Calculated properties

Formula, Symmetry, Functional, Remark, Result
PaTl2LiTe4, "P2/m, #10", r²SCAN+rVV10, -, energy above hull 12 meV/atom; cohesive energy 3.67 eV/atom; density 7.31 g/cm³; formation energy with spin-orbit coupling -0.748 eV/atom
CuNaKBr3, "P2_1/m, #11", r²SCAN+rVV10, -, energy above hull 28 meV/atom; cohesive energy 3.12 eV/atom; density 3.66 g/cm³
C4H8Cl2O, "C2/c, #15", r²SCAN+rVV10, -, energy above hull 156 meV/atom; cohesive energy 4.00 eV/atom; density 1.41 g/cm³
CoLiCsSe2, "I-4m2, #119", r²SCAN+rVV10, -, energy above hull 0.0 meV/atom; cohesive energy 3.61 eV/atom; density 4.79 g/cm³
ordered Cs0.25K0.25Na0.5I, "P2/m, #10", r²SCAN+rVV10, -, energy above hull 42 meV/atom; cohesive energy 2.79 eV/atom; density 3.70 g/cm³; formation energy with spin-orbit coupling -1.554 eV/atom
MgCuSi4O10, "P4/ncc, #130", r²SCAN, -, energy above hull 61 meV/atom; cohesive energy 5.99 eV/atom; density 3.18 g/cm³
PbTlSbBr6, "P-31c, #163", r²SCAN+rVV10, -, energy above hull 52 meV/atom; cohesive energy 2.73 eV/atom; density 5.04 g/cm³; formation energy with spin-orbit coupling -0.766 eV/atom
CeNaKCl6, "P-31c, #163", r²SCAN+rVV10, -, energy above hull 11 meV/atom; cohesive energy 3.86 eV/atom; density 2.50 g/cm³
Tl3AtF2, "P2_1/m, #11", r²SCAN+rVV10, -, energy above hull 3 meV/atom; density 8.59 g/cm³; formation energy with spin-orbit coupling -1.346 eV/atom
Tb2CuS2O12H4, "P2_1/c, #14", r²SCAN+U, 4f levels left out, energy above hull 0.0 meV/atom; density 4.80 g/cm³; net moment without 4f moments 0.00 μB per formula unit
tin ditelluride, "I-42d, #122", r²SCAN+rVV10, -, energy above hull 64 meV/atom; cohesive energy 2.96 eV/atom; density 5.51 g/cm³; formation energy with spin-orbit coupling -0.132 eV/atom
Cs2LiLaAt6, Fm-3m, r²SCAN+rVV10, -, energy above hull 23 meV/atom; density 5.81 g/cm³; formation energy with spin-orbit coupling -1.331 eV/atom
MnK2I4, "P2_1/m, #11", r²SCAN+U+rVV10, -, energy above hull 17 meV/atom; density 3.70 g/cm³; formation energy with spin-orbit coupling -1.299 eV/atom
WCuRa2O6, "I4/mmm, #139", r²SCAN+U, -, energy above hull 21 meV/atom; density 9.29 g/cm³
AuMgF6, "R-3, #148", r²SCAN, -, energy above hull 66 meV/atom; cohesive energy 3.36 eV/atom; density 5.48 g/cm³; formation energy with spin-orbit coupling -2.080 eV/atom
CH6CdI3N3, P21/c, r²SCAN+rVV10, -, energy above hull 19 meV/atom; cohesive energy 3.43 eV/atom; density 3.62 g/cm³; formation energy with spin-orbit coupling -0.435 eV/atom